Calculated properties

| Crystal | Space group | Method | Remark | Result | experiment |
|---|---|---|---|---|---|
| Tl2MoO6 | C2/c | r²SCAN | - | crystallographic density Dx 8.39 g/cm^3; energy above the lowest-energy combination of other phases 9 meV per atom; E_coh 4.33 eV per atom | - |
| amorphous HfO2-Ta2O5-ZrO2-Al2O3 (16.8 mol% Ta2O5, 10.8 mol% ZrO2 and 3 mol% Al2O3, balance HfO2) | - | r2SCAN+rVV10 | a learned potential made the glass | dens. 8.290 g/cm^3; Young's modulus 124.508 GPa; average coordination number of the cations 6.106; bond length averaged over all bonds 2.064 angstrom; formation energy relative to the pure elements -3.479 eV per atom | - |
| La6CoRhPt2 | R3 | r²SCAN | - | crystallographic density Dx 7.70 g/cm^3 | - |
| Nb5GaGe3 | P63/mcm | r²SCAN | - | crystallographic density Dx 8.45 g/cm^3; energy above the lowest-energy combination of other phases 32 meV per atom; E_coh 5.66 eV per atom; density of states at the Fermi level 0.33 per eV per atom | - |
| Bi2(SeO4)(TeO3)2 | C2/c | r²SCAN | - | crystallographic density Dx 6.49 g/cm^3; energy above the lowest-energy combination of other phases 21 meV per atom; E_coh 3.79 eV per atom | density 6.807 g/cm³ (calculated from unit cell, X-ray) |
| CuCr4VS8 | R3m | r²SCAN | - | crystallographic density Dx 3.90 g/cm^3; E_coh 4.27 eV per atom; density of states at the Fermi level 0.285 per eV per atom | - |
| SbAs3 | C2/m | r2SCAN+rVV10 | - | crystallographic density Dx 5.65 g/cm^3; E_coh 2.96 eV per atom; density of states at the Fermi level 0.063 per eV per atom | - |
| Ca2MoRe2O12 | C2/c | r²SCAN | - | crystallographic density Dx 5.06 g/cm^3; energy above the lowest-energy combination of other phases 25 meV per atom; E_coh 5.82 eV per atom | - |